When Sr2FeZnO6 (strontium iron zinc oxide) in Fm-3m, #225 is calculated with r²SCAN, the computed electronic band gap is 0.00 eV.
We ran r²SCAN on NaSr4SiS4 in P-42_1m, #113 and found that its ρ is 3.25 g/cm3, its energy relative to competing phases is 30 meV/atom and its crystal binding energy relative to isolated atoms is 4.42 eV/atom.